Q: What does r2SCAN shifted to the HSE06 gap give for RbClF6 (R-3)?
A: The refractive index extrapolated to infinite wavelength is 1.78, the ε∞ is 3.16, the refractive index at a wavelength of 589 nm is 1.84, the long-wavelength birefringence is 0.010, the optical anisotropy Δn (589 nm) is 0.009 and the Abbe number Vd is 16.

Q: What does r2SCAN give for IrRh3Sc4 (I4/mmm, tetragonal)?
A: The minimum Sc–Ir interatomic distance is 2.78 Å and the minimum Sc–Rh interatomic distance is 2.78 Å.

Task: estimate the PBEsol result for LaTeCl (Pnma, orthorhombic).
Answer: frequency of the lowest Γ-point optical mode (negative values denote imaginary frequencies) 60.17 cm⁻¹, average lattice thermal conductivity at room temperature 2.689 W/(m K) and isotopically pure lattice thermal conductivity κ_pure at room temperature, averaged over x, y and z 2.713 W/(m K)

Task: estimate the r2SCAN result for double perovskite barium magnesium tungstate (100) (Fm-3m, cubic) (terminated by half a layer of Ba over O, from the bulk band edges).
Answer: valence band maximum below the vacuum level 3.92 eV

Q: What does r2SCAN give for TcWSiP (Pmm2, orthorhombic)?
A: The bulk modulus B is 237 GPa.

Task: estimate the r2SCAN with HSE06 band edges result for Cl substituting for O in BiAsO4 (bismuth arsenate) (P2_1/c, monoclinic) (at (0.16, 0.5, 0.24) on a 4e lattice site).
Answer: (+/-) thermodynamic transition level above the valence band edge 3.16 eV and (+/-) thermodynamic transition level below the conduction band edge 1.66 eV

Task: estimate the r2SCAN+SOC result for C8H20N6O4S2 (P-1, triclinic).
Answer: valence-band spin-splitting energy 0.00 meV, VB spin-splitting coefficient α 0.00 eV Å, spin splitting of the conduction band 0.00 meV and conduction band spin splitting parameter αc 0.00 eV Å

Task: estimate the r2SCAN result for Ag2Mg3Ba2 (C2/m, monoclinic).
Answer: ε1 at 633 nm -9.9 and Im(ε) at 633 nm 12

Task: estimate the r2SCAN result for MgP2O6 (magnesium metaphosphate) (C2/c, monoclinic).
Answer: highest polar LO phonon frequency 1353 cm⁻¹

Q: What does r2SCAN give for AlAuCaSr (010) (Amm2, orthorhombic) (d_slab = 6.5 Å)?
A: The mean nearest-neighbour (NN) spacing is 2.890 Å, the height difference between the highest and lowest nuclei in the film is 4.549 Å and the min. internuclear distance is 2.549 Å.

Q: What does r2SCAN+rVV10 give for AlC3N3Cl6 (P-1, triclinic)?
A: The minimum C–N interatomic distance is 1.31 Å, the minimum C–Cl interatomic distance is 1.68 Å, the minimum Al–N interatomic distance is 2.01 Å and the minimum Al–Cl interatomic distance is 2.11 Å.

Q: What does r2SCAN+rVV10 with HSE06 band edges give for Se substituting for Br in Nb4CsBr11 (Pmma, orthorhombic) (Wyckoff site 4j, x = 0.09, y = 0.5, z = 0.22, optimal growth conditions for forming the defect)?
A: The formation energy with the Fermi level at midgap is 0.06 eV.

Q: What does r2SCAN with HSE06 band edges give for a native F interstitial in SrMgF4 (strontium magnesium fluoride) (Cmc2_1, orthorhombic)?
A: The E_ZPL (electron capture, initial charge 0) is 6.67 eV, the Franck-Condon shift dFC for capture of an electron by a center of charge 0 is 2.58 eV, the avg. phonon energy (e⁻ capture at q = 0) is 55 meV, the lower bound on the Huang–Rhys factor S for electron capture in charge state 0 is 46.7, the classical electron capture barrier for charge state 0 is 1.62 eV and the vertical emission energy for radiative electron capture by the 0 state is 4.09 eV.

Q: What does r2SCAN+rVV10 give for the hexagonal ScAl3C3(0001)/hexagonal ZnO(11-20) interface, coincidence cell 3?
A: The work of separation W_sep is 2.76 J/m2, the smallest cross-interface atomic separation is 2.05 Å and the interfacial dipole shift is -2.30 eV.

Task: estimate the HSE06 result for Mn2P (dimanganese phosphide) (I4/mcm, tetragonal).
Answer: frequency of the lowest Γ-point optical mode (negative values denote imaginary frequencies) -556.4 cm⁻¹

Task: estimate the r2SCAN result for HfVAl (Imma).
Answer: logarithmic volume derivative of the magnetic moment 2.30 and bulk modulus (K) 117 GPa

Q: What does r2SCAN give for Mg2Cu2Ga (Immm)?
A: The computed bandgap is 0.00 eV.

Task: estimate the PBEsol result for HgBa2O2Br2 (C2/m, monoclinic) (-1.2% axial strain in the [001] direction).
Answer: cell volume per atom 25.4 Å³/atom

Q: What does r2SCAN with HSE06's shift give for SnGe5SbTe3 glass (remark: a learned potential made the glass)?
A: The refractive index (1550 nm) is 5.141.

Q: What does r2SCAN give for PtRh4B2 (Ima2, orthorhombic)?
A: The CIE L* is 83, the a* (CIELAB colour) is 1, the colour coordinate b* is 5 and the chroma C* is 5.

Q: What does r2SCAN give for Ga2Ni3Tm (P6/mmm, hexagonal)?
A: The unscreened intraband plasma energy is 4.20 eV, the smallest eigenvalue of the unscreened plasma frequency tensor is 2.20 eV, the first (lowest) plasmon energy is 15.21 eV, the −ε1/ε2 at 633 nm is 0.36, the total solar absorptance of an opaque surface is 39 % and the VLT (10 nm film) is 30 %.

Task: estimate the r2SCAN result for Ti2YGe2 (I4/mmm, tetragonal).
Answer: zz component of the Ge electric-field-gradient tensor in its principal axis system 7.77 ×10²¹ V/m², quadrupole asymmetry parameter for germanium 0.00, magnitude of the Ge quadrupole coupling constant 36.8 MHz and highest pure quadrupole resonance frequency of germanium 6.14 MHz

Task: estimate the r2SCAN result for pseudo-hollandite Cr5TlS8 (remark: has imaginary modes).
Answer: frequency of the most unstable phonon mode -21 cm⁻¹, largest phonon frequency in the Brillouin zone 388 cm⁻¹ and highest LO phonon frequency at Γ 384 cm⁻¹

Task: estimate the r2SCAN result for CaLa2Pd4As4 (Pmmm).
Answer: unscreened intraband plasma energy 2.33 eV, smallest eigenvalue of the unscreened plasma frequency tensor 2.07 eV, first (lowest) plasmon energy 13.56 eV, total solar absorptance of an opaque surface 54 %, VLT (10 nm film) 34 % and spectral extent of optical hyperbolicity 0.00 eV

Task: estimate the HSE06 result for V8O (P42/mnm).
Answer: computed bandgap 0.00 eV

Task: estimate the r2SCAN result for SnCaN2 (R-3m, rhombohedral) (evaluated at temperature T = 300 K).
Answer: cubic-to-harmonic force ratio in percent at classical thermal displacements 14, percentage share of four-phonon interactions in the scattering of heat-conducting phonons 4 and tunnelling contribution as a percentage of thermal conductivity 1

Q: What does r2SCAN+rVV10 give for NaCsO (P4/nmm, tetragonal)?
A: The average electron effective mass is 0.37 mₑ.

Task: estimate the WC result for Ta substituting for Ca in Bi2In2Ca (P6_3/mmc, hexagonal) (1 in every 6 substituted) (remark: doubtful: it includes the strain energy of another functional's geometry).
Answer: ΔE_sub 4.75 eV

Q: What does r2SCAN give for InAgPd3Sr (P-6m2, hexagonal)?
A: The zz component of the Sr electric-field-gradient tensor in its principal axis system is 2.28 ×10²¹ V/m², the quadrupole asymmetry parameter for strontium is 0.00, the magnitude of the Sr quadrupole coupling constant is 16.8 MHz, the highest pure quadrupole resonance frequency of strontium is 2.81 MHz, the zz component of the Pd electric-field-gradient tensor in its principal axis system is -8.43 ×10²¹ V/m² and the quadrupole asymmetry parameter for palladium is 0.09.

Q: What does r2SCAN-L give for HfZrSi2C4 (P3m1)?
A: The direction-averaged hole mass mh (harmonic mean) is 2.167 mₑ and the median energy of optical transitions is 3.659 eV.

Task: estimate the r2SCAN result for BaNpO2(PO4)·H2O (011) (P2_1/c, monoclinic) (terminated by H (out of OH) over O (out of OH), NpO2 (out of NpO2H), O, H (out of NpO2H), H, H (out of OH), O (out of OH) and P).
Answer: E − E_VBM of occupied surface states 0.13 eV and isotropic surface stress f (tensile positive) 0.3 N/m

Q: What does r2SCAN give for CrMnKSe3 (P2_1/m, monoclinic)?
A: The minimum Mn–Se interatomic distance is 2.42 Å, the minimum Cr–Se interatomic distance is 2.51 Å and the minimum K–Se interatomic distance is 3.29 Å.